zinc germanium dinitride (R3m) by GGA-PBEsol => volume of the conventional unit cell (hexagonal axes, 12 atoms) 138.3 Å³, volume per atom 11.52 Å³
WC (Fm-3m) by DFT-LDA => unit cell volume (8 atoms) 81.24 Å³
Li2MgHfSe4 (P2/m) by r²SCAN => unit cell volume (8 atoms) 164.0 Å³, volume per atom 20.50 Å³
Rb₂LiEuCl₆ (Fm3̄m) by r²SCAN => volume of the unit cell (Z = 4) 1135 Å³
Nb₂CAs MAX phase by GGA-PBEsol => volume of the conventional unit cell (Z = 2) 112.2 Å³
C₇H₆NNaO₃S₂ (P2₁2₁2₁) by r2SCAN+rVV10 => unit-cell volume 895.2 Å³, number of formula units Z 4, volume per atom 11.19 Å³
Ta₂AsP (Cm) by PET-MAD-S 1.6 (machine-learned potential) => unit cell volume 264.0 Å³, number of formula units Z 4, volume per atom 16.50 Å³
HfNi₈ (I4/mmm) by r²SCAN => unit cell volume 206.4 Å³, number of formula units Z 2
Lu2Mn3Sb3O14 (C2/m) by r2SCAN+U => unit-cell volume (44 atoms) 524.0 Å³
Pd6CuAu2Zn3 (Cmmm) by MACE-MPA-0 (machine-learned potential) => unit cell volume 363.6 Å³, number of formula units Z 2, volume per atom 15.15 Å³
LaYGaAl (Amm2) by r²SCAN => unit-cell volume (Z = 2) 215.7 Å³
Mg₃SnS₄ (P4/mmm) by GGA-PBEsol => unit cell volume 154.1 Å³, number of atoms in the cell 8